## ordered RuGe₀.₅Si₀.₅ [P4/mmm, no. 123]
r²SCAN results
shear modulus: 100 GPa
elastic modulus: 266 GPa
transverse contraction ratio: 0.33
calculated density: 9.67 g cm⁻³
inverse volume compressibility: 256 GPa
universal anisotropy: 0.99

## Cu₂ZrTeSeS [C2/m, no. 12]
r²SCAN results
D(E_F) with spin-orbit interaction: 0.05 per eV per atom

## TiMoN2 [P4/mmm]
r²SCAN results
V/N: 9.9 Å³ per atom

## ZnAlON [Pca21]
r²SCAN results
remark: signs depend on the cell's orientation
linear electrooptic coefficient r33 (electronic only): 0.02 pm/V
linear electrooptic coefficient r51 (electronic only): 0.08 pm/V
linear electrooptic coefficient r13 (electronic only): 0.08 pm/V
linear electrooptic coefficient r23 (electronic only): 0.30 pm/V
linear electrooptic coefficient r42 (electronic only): 0.25 pm/V